First-principles data

orthorhombic Ba2 Ge4 Pb1 Rh2 Sn1 [#38] by r2SCAN meta-GGA -> volume of the conventional unit cell (20 atoms) 467.9 Å³
orthorhombic Ba1 Gd1 O4 Sc1 [#63] by r2SCAN meta-GGA -> unit cell volume (28 atoms) 413.8 Å³, volume per atom 14.78 Å³
B2 RuAl [Pm-3m] by DFT (PBE) -> conventional cell volume (2 atoms) 27.09 Å³
monoclinic N3 Sc3 Zr1 [#12] by r2SCAN meta-GGA -> unit cell volume 375.5 Å³, number of formula units Z 4
tetragonal As8 Ge3 Mg4 Ti1 [#81] by r2SCAN meta-GGA -> cell volume (16 atoms) 397.9 Å³
tetragonal As1 Ga4 P2 Sb1 [#82] by PET-OMAD-S (machine-learned potential) -> cell volume V 360.8 Å³, number of formula units Z 2, volume per atom 22.55 Å³
LiYCu4 [F-43m] by DFT-LDA -> cell volume 334.7 Å³, number of atoms in the cell 24
tetragonal Ba1 In2 Pt2 [#139] by r²SCAN+SOC -> unit cell volume (10 atoms) 242.0 Å³, volume per atom 24.20 Å³
tetragonal C2 Sc1 W1 [#141] by DFT (PBEsol) -> volume of the conventional unit cell (16 atoms) 171.7 Å³
orthorhombic La1 N1 O2 Ti1 [#74] by r2SCAN meta-GGA -> unit-cell volume 244.6 Å³, number of atoms in the cell 20
tetragonal Ca1 Ga2 N4 Si1 [#121] by r²SCAN+D3(BJ) -> unit cell volume (Z = 2) 184.5 Å³
tetragonal C1 Mo2 Si2 Th1 [#123] by r2SCAN meta-GGA -> unit cell volume 96.06 Å³, number of formula units Z 1
Y2Sc2Rh [C2/c] by r2SCAN meta-GGA -> volume of the unit cell (Z = 4) 512.6 Å³
cubic Be1 Cl2 [#199] by r²SCAN0 -> unit cell volume 8497 Å³, number of formula units Z 36, volume per atom 78.68 Å³
GaAsO4 [I41md] by r2SCAN meta-GGA -> unit-cell volume 229.0 Å³, number of formula units Z 4, volume per atom 9.540 Å³
orthorhombic Nb1 P1 S1 [#71] by DFT (PBE) -> volume of the conventional unit cell 196.4 Å³, number of formula units Z 4, volume per atom 16.37 Å³
monoclinic Al1 In4 P3 Sb2 [#8] by HSE03 -> unit cell volume 560.2 Å³, number of atoms in the cell 20, volume per atom 28.01 Å³
cubic Fe1 In4 Mn4 Ni4 Ru3 [#215] by MACE-MPA-0 (machine-learned potential) -> volume of the unit cell (Z = 1) 234.8 Å³
rhombohedral F3 In1 [#167] by PET-OMat-S (machine-learned potential) -> cell volume V (hexagonal axes) 388.3 Å³, number of formula units Z 6
tetragonal Cu1 Ti1 Zr1 [#107] by r2SCAN meta-GGA -> unit-cell volume (Z = 2) 103.3 Å³
PbMn2O6 [P-31m] by r²SCAN+U -> unit cell volume 96.48 Å³, number of atoms in the cell 9, volume per atom 10.72 Å³
rhombohedral Bi1 Ga1 Mg2 O6 [#146] by SevenNet-0 (machine-learned potential) -> cell volume (hexagonal axes, 30 atoms) 344.3 Å³
orthorhombic Al1 B2 Re2 [#65] by DFT (PBEsol) -> unit-cell volume (Z = 2) 105.4 Å³, volume per atom 10.54 Å³
tetragonal Be7 P2 Se4 [#115] by r2SCAN meta-GGA -> volume of the unit cell 202.8 Å³, number of atoms in the cell 13, volume per atom 15.60 Å³